{"formula": "rhombohedral BaNa2Rb2Sb2", "sg": "R-3m", "xc": "r2SCAN+rVV10", "E_above_hull [meV atom⁻¹]": 24, "cohesive energy of the solid [eV per atom]": 2.43, "D_calc [g cm⁻³]": 3.83, "formation enthalpy with spin-orbit coupling [eV per atom]": -0.751}
{"formula": "triclinic C13H21Cl2Ir", "sg": "P-1", "xc": "r2SCAN+rVV10", "E_above_hull [meV atom⁻¹]": 65, "cohesive energy of the solid [eV per atom]": 4.48, "D_calc [g cm⁻³]": 2.19, "formation enthalpy with spin-orbit coupling [eV per atom]": -0.173}